Simulation summary

Q: What does r2SCAN+rVV10 give for orthorhombic ordered Rb0.2K0.8At in Immm, orthorhombic?
A: The convex hull distance ΔE_hull is 1 meV/atom, the mass per unit volume is 4.52 g/cm³ and the energy of formation including the spin-orbit interaction is -1.379 eV/atom.

Q: What does MACE-MPA-0 (machine-learned potential) give for orthorhombic Ag2HgSiTeSe3 in Pmn21, orthorhombic?
A: The ΔHf is -0.24 eV/atom.

Task: estimate the r2SCAN+rVV10 result for orthorhombic La2MgS4 in Pnma, orthorhombic (remark: without LO-TO splitting).
Answer: top zone-centre optical mode 383 cm-1

Task: estimate the DFT (r2SCAN) result for a neutral vacant O site in triclinic NaSr15Ir8Ta8O48 in P1, triclinic (O-rich).
Answer: E_f 4.42 eV

Task: estimate the DFT (r2SCAN) result for hexagonal Sc6MgTe2 in P-62m, hexagonal.
Answer: ε1 at 633 nm -1.5 and imaginary dielectric function ε2(633 nm) 13

Task: estimate the DFT (LDA) result for a (100)-oriented surface of tetragonal Cs2CuBrCl6 in I4/mmm, tetragonal (11.2 Å film) (remark: doubtful: it includes the strain energy of another functional's geometry).
Answer: surface energy 0.21 J/m2

Q: What does DFT (r2SCAN) give for a (110)-oriented surface of tetragonal CrNi4 in I4/m, tetragonal (11.7 Å film)?
A: The average nearest-neighbor distance is 2.401 Å, the geometric slab thickness excluding atomic radii is 10.72 Å and the minimum interatomic distance is 2.365 Å.

Task: estimate the DFT (r2SCAN) result for tetragonal TiIr5Al4 in P4/mmm, tetragonal.
Answer: ΔHf -1.04 eV/atom

Q: What does DFT (r2SCAN) give for monoclinic Mn3Te2Se2 in C2/m, monoclinic?
A: The Vzz(Te) is -14.6 ×10²¹ V/m², the ηQ(Te) is 0.63, the Vzz(Se) is 4.39 ×10²¹ V/m² and the ηQ(Se) is 0.10.

Task: estimate the DFT (r2SCAN) result for trigonal BaSrCaMgSi2O8 in P3m1, trigonal.
Answer: CBM effective mass 0.45 mₑ

Q: What does DFT (r2SCAN) give for tetragonal SrYMg2 in P4/mmm, tetragonal?
A: The Vzz(Mg) is 0.92 ×10²¹ V/m², the ηQ(Mg) is 0.88, the magnitude of e²qQ/h at the Mg site is 4.42 MHz and the highest zero-field quadrupole resonance frequency of the Mg nuclei is 1.19 MHz.

Task: estimate the r2SCAN+rVV10 result for triclinic C14H12ClNO2 in P-1, triclinic.
Answer: convex hull distance ΔE_hull 210 meV/atom, E_coh 5.11 eV/atom and mass per unit volume 1.48 g/cm³

Task: estimate the hybrid DFT (HSE06) result for rhombohedral AgCuF6 in R-3, rhombohedral (+1.2% biaxial strain in the (11-20) plane) (remark: without LO-TO splitting).
Answer: top zone-centre optical mode 553 cm-1

Task: estimate the PET-MAD-S 1.6 (machine-learned potential) result for a neutral vacant Sb site (site 2 of 4) in triclinic In5GaAs2Sb4 in P1, triclinic (36-atom cell, from the pure elements).
Answer: E_f 2.27 eV

Task: estimate the r2SCAN+U result for orthorhombic ZnFeAlO4 in Imma, orthorhombic (at 300 K).
Answer: a-axis lattice thermal conductivity of a single 100 nm grain 10 W m-1 K-1, phonon thermal conductivity in the b direction inside one 100 nm grain 10 W m-1 K-1 and κL ∥ c (within one 100 nm grain) 9.1 W m-1 K-1

Task: estimate the hybrid DFT (HSE06) result for a pair made of a substitutional Ga impurity at the Cd site and H in an interstitial position in sphalerite-type CdTe (remark: shallow levels aren't counted).
Answer: highest stable charge state 2 e and q_min (most negative stable charge) 0 e

Q: What does DFT (r2SCAN) give for the 99Ru Mössbauer spectrum of hexagonal FeRu6P4 in P-6m2, hexagonal?
A: The average isomer shift relative to Ru metal is -0.43 mm/s.

Q: What does DFT (r2SCAN) give for orthorhombic CdPt3O6 in Cmmm, orthorhombic?
A: The energy separation ΔE to the next valence band is 1.06 eV.

Task: estimate the TM result for orthorhombic Sc4Se in Cmce, orthorhombic.
Answer: DOS within ~0.2 eV of EF 1.347 states/eV per atom

Task: estimate the r2SCAN with spin–orbit coupling result for electrons in trigonal Mg3Cu2Zn2P4 in P-3m1, trigonal (remark: The undoped crystal's own electrons and holes change the coefficient by 10 μV/K or more up to 10²⁰ per cm³ at 300 K, up to 10²⁰ at 600 K and up to 10²⁰ at 900 K, and the second set's often at heavier doping and lower temperature too. Those values hang on the overlap, and on giving electrons and holes the same relaxation time. r2SCAN can close a real gap. HSE06 gives these bands a gap of 0.13 eV).
Answer: Seebeck coefficient at 900 K and a carrier concentration of 1e+18 cm⁻³ -15 μV K⁻¹, Seebeck coefficient at 900 K and a carrier concentration of 1e+19 cm⁻³ -18 μV K⁻¹, Seebeck coefficient at 900 K and a carrier concentration of 1e+20 cm⁻³ -43 μV K⁻¹ and Seebeck coefficient at 900 K and a carrier concentration of 1e+21 cm⁻³ -76 μV K⁻¹

Q: What does DFT (r2SCAN) give for orthorhombic Fe3Ni2 in Pmna, orthorhombic?
A: The Fe 3d electron count per atom (filled states) is 6.7, the Fe 3d-band center vs. EF (occupied states) is -2.84 eV, the Ni 3d electron count per atom (filled states) is 8.8 and the Ni 3d-band center vs. EF (occupied states) is -2.41 eV.

Task: estimate the evGW@r2SCAN result for tetragonal CsAlTe2 in I4/mcm, tetragonal.
Answer: computed minimum vertical band gap 3.876 eV

Q: What does DFT (r2SCAN) give for orthorhombic Lu2NiSn6 in Cmmm, orthorhombic?
A: The 450 nm reflectance is 55 %, the 550 nm reflectance is 59 %, the 633 nm reflectance is 62 % and the 650 nm reflectance is 63 %.

Q: What does DFT (r2SCAN) give for rhombohedral LaZr2Zn9 in R-3m, rhombohedral?
A: The Vzz(La) is -2.08 ×10²¹ V/m², the ηQ(La) is 0.00, the magnitude of e²qQ/h at the La site is 10.4 MHz, the highest zero-field quadrupole resonance frequency of the La nuclei is 2.22 MHz, the Vzz(Zr) is 2.12 ×10²¹ V/m² and the ηQ(Zr) is 0.00.

Task: estimate the DFT (PBEsol) result for HfV3S6 in R-3.
Answer: CBM effective mass 1.00 mₑ

Task: estimate the DFT (r2SCAN) result for the trinickel silicide/silicon(111) contact.
Answer: interfacial energy γ 0.600 J/m2

Task: estimate the DFT (r2SCAN) result for trigonal Li2TiF6 in P-31m, trigonal (+3.38% shear strain between [0001] and [1-100]) (remark: without LO-TO splitting).
Answer: top zone-centre optical mode 606 cm-1

Q: What does DFT (r2SCAN) give for rhombohedral Y8GeSe3S3 in R-3m, rhombohedral?
A: The atomic volume is 24.1 Å3/atom.

Task: estimate the HSEsol result for cubic CsNa3TiSe4 in P-43m, cubic.
Answer: net spin moment 0.00 μB per atom

Task: estimate the r2SCAN+rVV10 result for C12H7ClFN3 in P-1.
Answer: NN C–H separation 1.08 Å, NN C–N separation 1.31 Å, distance between nearest nitrogen atoms 1.34 Å, NN C–F separation 1.35 Å, distance between nearest carbon atoms 1.37 Å and NN C–Cl separation 1.73 Å

Q: What does r2SCAN+rVV10 give for the (110) surface of V5Cr3 in P4/mmm (4.1 Å film) (remark: doubtful)?
A: The DOS within ~0.2 eV of EF is 1.520 states/eV per atom.

Task: estimate the DFT (r2SCAN) result for hexagonal Zr2GaC in P63/mmc, hexagonal.
Answer: Vzz(Zr) 2.96 ×10²¹ V/m², ηQ(Zr) 0.00, magnitude of e²qQ/h at the Zr site 12.6 MHz, highest zero-field quadrupole resonance frequency of the Zr nuclei 3.78 MHz, Vzz(Ga) -17.4 ×10²¹ V/m² and ηQ(Ga) 0.00